Cu6Hg2Zn3S9 in I-4m2 was studied in r²SCAN, where its volume of the unit cell (40 atoms) equals 748.4 Å³ and its volume per atom equals 18.71 Å³.
Within r²SCAN, K1 Li1 O5 Si2 in P2$_{1}$, #4 is found to have a volume of the unit cell of 235.4 Å³ and a number of formula units Z of 2.
F1 Mn1 O3 Se1 in P2$_{1}$/c, #14 was studied in PBE+U, where its volume of the unit cell equals 323.8 Å³, its number of formula units Z equals 4 and its volume per atom equals 13.49 Å³.
Ba1 Sb1 in P6$_{3}$/mmc, #194 was studied in GGA-PBEsol, where its volume of the unit cell (Z = 2) equals 165.6 Å³ and its volume per atom equals 41.41 Å³.
Within GGA-PBEsol, Hg2 S1 Se1 in Pmc2$_{1}$, #26 is found to have a volume of the unit cell of 216.5 Å³ and a number of formula units Z of 2.
Ga2AlPSb2 in Imm2 was studied in PET-OMAD-S (machine-learned potential), where its volume of the unit cell (Z = 2) equals 307.0 Å³.
Al1 Au1 Li1 Sc1 in F$\bar{4}$3m, #216 was studied in LDA, where its volume of the unit cell equals 250.8 Å³ and its number of formula units Z equals 4.
Ge1 O4 Sr2 in Fddd, #70 was studied in r²SCAN, where its volume of the unit cell (Z = 8) equals 897.7 Å³ and its volume per atom equals 16.03 Å³.
Ge2 Mn3 Te5 in P$\bar{3}$m1, #164 was studied in r2SCAN+rVV10, where its volume of the unit cell equals 249.9 Å³, its number of formula units Z equals 1 and its volume per atom equals 24.99 Å³.
Within GGA-PBE, Al8 Cu3 Pt1 in C2, #5 is found to have a volume of the unit cell (24 atoms) of 367.7 Å³.
Ag1 In1 Zn1 in P4/nmm, #129 was studied in r2SCAN+SOC, where its volume of the unit cell equals 112.6 Å³, its number of formula units Z equals 2 and its volume per atom equals 18.77 Å³.
Mn1 Mo2 Pt4 V1 in Cmmm, #65 was studied in r²SCAN (remark: doubtful), where its volume of the unit cell equals 236.4 Å³ and its number of atoms in the cell equals 16.
Within AM05, Ag2 Ba1 Ga1 in R$\bar{3}$m, #166 is found to have a volume of the unit cell (hexagonal axes, 12 atoms) of 311.6 Å³.
Ga1 Sn3 Zr5 in P6$_{3}$/mcm, #193 was studied in r²SCAN, where its volume of the unit cell (18 atoms) equals 385.9 Å³.
Au1 Sb3 in Im$\bar{3}$m, #229 was studied in r2SCAN+rVV10, where its volume of the unit cell (8 atoms) equals 203.8 Å³ and its volume per atom equals 25.47 Å³.
Within r²SCAN, ilmenite-type AgSbO$_{3}$ is found to have a volume of the unit cell (hexagonal axes) of 414.0 Å³ and a number of formula units Z of 6.
Within GGA-PBEsol, O4 Si1 Sn1 in Cmmm, #65 is found to have a volume of the unit cell (12 atoms) of 119.4 Å³ and a volume per atom of 9.953 Å³.
Cu3 Sb1 Se4 in Pmm2, #25 was studied in GGA-PBEsol, where its volume of the unit cell (8 atoms) equals 179.1 Å³.
SnPb3Se2Te2 in C2/m was studied in MACE-MPA-0 (machine-learned potential), where its volume of the unit cell equals 514.5 Å³ and its number of formula units Z equals 2.
SnSi in P63/mmc was studied in GFN1-xTB (tight binding), where its volume of the unit cell equals 218.1 Å³ and its number of atoms in the cell equals 8.
Within GGA-PBEsol, Zr2SnGe in Pmc21 is found to have a volume of the unit cell of 162.4 Å³ and a number of formula units Z of 2.
NaCO3 in R-3c was studied in HSE, where its volume of the unit cell (hexagonal axes, 30 atoms) equals 390.3 Å³.
Within WC, Mg2 S3 Se2 Zn3 in R3m, #160 is found to have a volume of the unit cell (hexagonal axes) of 671.4 Å³ and a number of formula units Z of 3.
Bi1 K1 Li1 Tl1 in R3m, #160 was studied in r2SCAN+rVV10, where its volume of the unit cell (hexagonal axes) equals 392.0 Å³ and its number of atoms in the cell equals 12.
Within HISS, AuCNS in Pnnm is found to have a volume of the unit cell of 335.1 Å³ and a number of atoms in the cell of 16.
Pd2 Pt1 in P$\bar{3}$m1, #164 was studied in AM05, where its volume of the unit cell (3 atoms) equals 43.52 Å³.
Within HSE03, Nb1 Pb2 Ta1 Y2 in P$\bar{4}$m2, #115 is found to have a volume of the unit cell of 146.2 Å³ and a number of formula units Z of 1.
RbLuF4 in P4/mmm was studied in r²SCAN, where its volume of the unit cell equals 94.56 Å³ and its number of formula units Z equals 1.
Within LDA, In1 N4 Sc1 Y2 in P2/m, #10 is found to have a volume of the unit cell of 102.9 Å³ and a number of formula units Z of 1.
Al1 Ga1 Hf1 Tl1 in F222, #22 was studied in r²SCAN, where its volume of the unit cell (Z = 4) equals 302.5 Å³.
Ag1 In1 Te2 in R3m, #160 was studied in vdW-DF-cx, where its volume of the unit cell (hexagonal axes, 12 atoms) equals 404.2 Å³.
S24 Sc23 Ta1 Te12 in Pmm2, #25 was studied in HSEsol, where its volume of the unit cell (Z = 1) equals 1450 Å³.